Computed values

compound & symmetry & system & method & remark & result \\
\hline
orthorhombic lanthanum iron oxide & Pnma & inner-shell 2p3/2 electrons of Fe atoms & r²SCAN+U & - & core-level-to-VBM binding energy difference 711.55 eV \\
delafossite copper aluminum dioxide & R-3m & vacant Al site (VAl) & r²SCAN with HSE06 band edges & further charges may be stable & (-1/-2) defect level above the top of the valence band 0.54 eV; (-1/-2) defect level below the bottom of the conduction band 2.94 eV; (-2/-3) defect level above the top of the valence band 0.92 eV; (-2/-3) defect level below the bottom of the conduction band 2.56 eV \\
Yb2SI2 & R-3m & - & r²SCAN+rVV10 shifted to the HSE06 gap & - & computed absorption onset energy minus bandgap 0.16 eV; photon energy hν at the 10 per micron onset of direct absorption 1.92 eV; direct absorption coefficient at 589 nm 53 per μm; ideal solar cell efficiency for a 0.5 μm thick absorber with direct absorption only 22.0 % \\
Ti-Nb-Cu-Zn compound Ti2NbCu2Zn2 & C2/m & - & r²SCAN & - & distance between nearest copper atoms 2.47 Å; NN Cu–Zn separation 2.55 Å; NN Ti–Cu separation 2.58 Å; NN Nb–Cu separation 2.67 Å \\
yttrium scandium arsenide YSc2As & Cmcm & - & r²SCAN & - & number of electrons in occupied 4d states per Y atom 2.2; centroid of the occupied Y 4d PDOS (E_F = 0) -1.52 eV; number of electrons in occupied 3d states per Sc atom 1.8; centroid of the occupied Sc 3d PDOS (E_F = 0) -1.43 eV; number of electrons in occupied 4s states per As atom 1.5; centroid of the occupied As 4s PDOS (E_F = 0) -11.61 eV \\
La-Co-Rh compound La6CoRh2 & P2_1/c & - & r²SCAN & - & net magnetization 0.015 T; spin polarization of the density of states at the Fermi level 5 % \\
Ti-W compound TiW4 & I4/mmm & (110) surface & r²SCAN & - & surface energy γ 3.2 J/m^2 \\
Am2BrF4 & R-3m & - & HSE06 & - & computed bandgap E_g for a single spin orientation 6.54 eV \\
Ba3Fe2O5Br2 & I2_13 & - & r²SCAN+U & - & second-order elastic constant C11 111 GPa; second-order elastic constant C12 45.7 GPa; second-order elastic constant C44 18.5 GPa \\
calcium iridium hydride Ca2IrH5 & I4mm & same cell size and shape as Sr2IrH5 & r²SCAN+rVV10 & - & computed energy gap 1.0 eV \\
scandium gallium sulfide Sc4GaS2 & Cmcm & - & r²SCAN & - & electric field gradient V_zz at Ga 2.91 ×10²¹ V/m²; EFG asymmetry (Ga) 0.75; magnitude of the Ga quadrupole coupling constant 12.0 MHz; position of the highest-frequency peak in the gallium NQR spectrum 6.55 MHz; electric field gradient V_zz at S -0.93 ×10²¹ V/m²; EFG asymmetry (S) 0.49 \\
La-Zr-Zn compound La2Zr3Zn2 & R3m & - & r²SCAN & - & NN Zr–Zn separation 2.69 Å; distance between nearest zirconium atoms 2.97 Å; NN La–Zn separation 3.07 Å \\